DFT results

| Formula | Symmetry | Functional | Result |
|---|---|---|---|
| GaGeSi₄Se | P3̄m1 | r²SCAN+rVV10 | cell volume V (14 atoms) 304.2 Å³ |
| RbICl | I4/mmm | r²SCAN+rVV10 | volume of the unit cell 469.4 Å³; number of atoms in the cell 12; volume per atom 39.12 Å³ |
| Fe7Ga | I4/mmm | GGA-PBEsol | unit cell volume (16 atoms) 179.9 Å³; volume per atom 11.24 Å³ |
| double perovskite Ba₂ZnWO₆ | - | r²SCAN+rVV10 | volume of the unit cell 530.4 Å³; number of atoms in the cell 40 |
| Ti2NO | R-3m | SevenNet-l3i5 (machine-learned potential) | volume of the unit cell (hexagonal axes) 120.5 Å³; number of formula units Z 3 |
| Ti₃N₂O₃ | Cm | GGA-PBE | unit-cell volume 371.9 Å³; number of atoms in the cell 32 |
| IrSbTe | P2₁3 | HSE06 hybrid DFT | volume of the conventional unit cell (Z = 4) 262.9 Å³; volume per atom 21.91 Å³ |
| CrNp₂VO₆ | P2₁/c | r2SCAN meta-GGA | unit-cell volume 233.4 Å³; number of formula units Z 2; volume per atom 11.67 Å³ |